DFT results

Formula; Symmetry; Functional; Result
trigonal Ti3TaAl2C2; P3m1, No. 156; DFT-r2SCAN; lowest optical phonon at the zone centre (negative if imaginary) 87.60 cm⁻¹
tetragonal Ni2AlGe; P4/mmm, No. 123; WC; volume 12.1 Å³ per atom
trigonal SrMgPd2Ga2; P-3m1, No. 164; DFT-r2SCAN; "colour CIELAB (L*) 89; colour CIELAB (a*) -6; colour CIELAB (b*) 27; colour CIELAB (C*) 28"
tetragonal La2CdCu; P4/mmm, No. 123; DFT-HSE06; lowest optical phonon at the zone centre (negative if imaginary) 72.33 cm⁻¹
rhombohedral Sn3Sb2SeI4; R3m, No. 160; DFT-HSE06; calculated band gap 0.68 eV
BaCaMgBi2; Cmc21; r2SCAN+rVV10 and r2SCAN; "largest longitudinal e 0.29 C/m²; largest longitudinal d 7.9 pC/N; largest shear d 13.3 pC/N; size of hydrostatic d 1.4 pC/N; largest longitudinal g 46.9 mV m/N; largest thickness coupling k2 1.0 %"
tetragonal ThPd6Hg; P4/mmm, No. 123; DFT-r2SCAN; "electrons per atom (filled shells, Th 6d) 2.7; band centre from the Fermi level (filled shells, Th 6d) -3.09 eV; electrons per atom (filled shells, Th 5f) 0.7; band centre from the Fermi level (filled shells, Th 5f) -2.45 eV; electrons per atom (filled shells, Pd 4d) 9.3; band centre from the Fermi level (filled shells, Pd 4d) -2.46 eV"
monoclinic Ba2Ga4Se3STe4; Pm, No. 6; DFT-PBEsol; formation energy -0.92 eV per atom